With r2SCAN+rVV10 with HSE06 band edges, we obtain for P4_2/mnm GeO2(100) on C2/m In2Si2O7(110) a valence band discontinuity ΔEv (positive if higher in the film) of -1.14 eV and a conduction band discontinuity ΔEc (positive if higher in the film) of -2.17 eV.
Calculations on P4/nmm LaCuOS(001) on P4_2/mnm GeO2(100) with r2SCAN+rVV10 with HSE06 band edges yield a valence band discontinuity ΔEv (positive if higher in the film) of 3.46 eV and a conduction band discontinuity ΔEc (positive if higher in the film) of 2.57 eV.